1. Sn4Te3Se in Pm-3m: DFT-LDA unit cell volume (8 atoms) 237.3 Å³
2. C14H10B2Cl4O4 in P-1: vdW-DF3-opt2 unit cell volume (34 atoms) 394.8 Å³
3. WPt2 in Immm: HSE unit cell volume (Z = 2) 90.10 Å³
4. MgCdSe2 in R3m: r²SCAN unit cell volume (hexagonal axes, 12 atoms) 330.5 Å³